formula, symmetry, theory, electronic density of states at the Fermi level N(EF) [per eV per atom]
LaIrAl, Pnma, r²SCAN, 0.61
ZrV₅Mo₆, Immm, r²SCAN, 0.80
La₂IrPdCu, P4/nmm, r²SCAN, 0.35
Y2Ni2Pt5Cu, P4/mbm, r²SCAN, 0.51
Mn₄AuGeN₂, P6̄m2, r²SCAN, 0.32
Ba₆PdAg₂N, P2₁/c, r²SCAN, 0.71
Pt2NbGa, P63/mmc, r²SCAN, 0.65
LaZrRh₂, P4/mmm, r²SCAN, 0.71